* V5Mn2Zn3 [Pmma, no. 51], no spin: DFT-r2SCAN enthalpy of formation -0.05 eV atom⁻¹
* marcasite-type OsTe2: DFT-r2SCAN hole mass along the a-axis 0.39 m0, hole eff. mass (c direction) 0.59 m0, hole mass along the b-axis 0.95 m0
* DyRhSn [P-62m, no. 189]: DFT-r2SCAN bulk modulus 118 GPa
* glassy Ta0.53Al0.31Nb0.16O2.19: DFT-r2SCAN (remark: a learned potential made the glass) εs 14.499